First-principles data

At the r²SCAN+rVV10 shifted to the HSE06 gap level, Cs3LaTm2Se6 (space group C2/m) shows a refractive index extrapolated to infinite wavelength of 2.27, an electronic contribution to the dielectric constant of 5.13, a real part of the complex refractive index at 589 nm of 2.40, a long-wavelength Δn of 0.070, a birefringence Δn at 589 nm of 0.097 and an Abbe coefficient of 11. At the rSCAN level, TiAg2 (space group Cmmm) (lattice fixed to that of TiRu2) shows a D(E) averaged from about 0.2 eV below to about 0.2 eV above EF of 0.655 states/eV per atom, a spin polarization around the Fermi energy of 16.62 % and a maximum site-projected spin moment of 1.081 Bohr magnetons. According to r²SCAN, K5SbO4F2 (space group Amm2) has an energy above the convex hull of 30 meV per atom, an E_coh of 3.77 eV atom⁻¹, a density of 2.88 g/cm^3 and an E_form (SOC) of -2.104 eV atom⁻¹. At the rSCAN level, ZrAgZn2 (space group Fm-3m) shows a D(E) averaged from about 0.2 eV below to about 0.2 eV above EF of 0.431 states/eV per atom and a mean carrier speed at the Fermi energy of 5.352 10⁵ m/s.